DFT results

With a hydrogen-like model (on r2SCAN's band mass), we obtain for P on Ge's site in hexagonal-diamond Ge (P63/mmc) (remark: a hydrogen-like estimate) a HSE06 trap depth of the deepest defect level, relative to the nearest band edge of 0.01 eV and a P donor level below the conduction band minimum (HSE06) of 0.01 eV. Calculations on Ba2InPt6Si (C2/m) with r2SCAN meta-GGA yield a minimum platinum–silicon bond distance d_min of 2.39 Å, a minimum platinum–indium bond distance d_min of 2.71 Å and a minimum barium–platinum bond distance d_min of 3.22 Å.